{"compound": "O3Rb2Te", "space_group": "P321, #150", "system": "-1.5% biaxial strain parallel to (0001)", "method": "DFT-HSE06", "remark": "without LO-TO splitting", "highest-frequency Γ mode without LO–TO splitting [cm⁻¹]": 795}
{"compound": "Cs2MgMnF6", "space_group": "R3m", "method": "r2SCAN+U", "average volume per atom [Å³/atom]": 16.6}
{"compound": "CaS8Ta4", "space_group": "P6_3/mmc, #194", "method": "DFT-r2SCAN", "ρλ product along the least favorable axis [×10⁻¹⁶ Ω m²]": 540}
{"compound": "Hf2MgNa2S6", "space_group": "C2/m, #12", "method": "DFT-r2SCAN", "mean Bader effective charge Q_B of Na [e]": 0.87, "mean Bader effective charge Q_B of Mg [e]": 1.71, "mean Bader effective charge Q_B of Hf [e]": 2.28, "mean Bader effective charge Q_B of S [e]": -1.34}
{"compound": "Im-3m K(100) on Fm-3m K2O(111)", "method": "r2SCAN+rVV10 with HSE06 band edges", "remark": "this method failed a lab check: a barrier's change between two metals on one substrate", "n-type SBH [eV]": 0.790, "p-type SBH [eV]": 2.43}
{"compound": "AlIn4Y5", "space_group": "P4/mmm, #123", "method": "DFT-r2SCAN", "formation energy [eV/atom]": -0.57}
{"compound": "Ag3(PO4)2", "space_group": "P1", "method": "DFT-r2SCAN", "effective mass of holes in a direction inclined at 14° to [111] [m_e]": 1.6, "effective mass of holes in a direction inclined at 9° to [11−1] [m_e]": 3.6, "effective mass of holes in a direction inclined at 7° to [1−10] [m_e]": 7.2}
{"compound": "GaGeMn2Ru4", "space_group": "R-3m, #166", "method": "DFT-r2SCAN", "mean Bader effective charge Q_B of Mn [e]": 0.77, "mean Bader effective charge Q_B of Ru [e]": -0.55, "mean Bader effective charge Q_B of Ga [e]": 0.43, "mean Bader effective charge Q_B of Ge [e]": 0.23}
{"compound": "Ag2KNaO8Si2Zn2", "space_group": "P1, #1", "system": "(011) face", "method": "DFT-r2SCAN", "surface energy γ [J m⁻²]": 0.69}
{"compound": "MgPd2Pt", "space_group": "P4/mmm, #123", "system": "(001) plane strained biaxially by +2%, remaining dimensions unchanged", "method": "DFT-r2SCAN", "remark": "without LO-TO splitting", "highest-frequency Γ mode without LO–TO splitting [cm⁻¹]": 240}
{"compound": "Al2Fe9Si", "space_group": "P-3m1, #164", "method": "DFT-HSE06", "average volume per atom [Å³/atom]": 12.6}
{"compound": "Ca3La2Sb3O14", "space_group": "C2/m", "method": "DFT-r2SCAN", "stiffness matrix element C46 [GPa]": 9.2}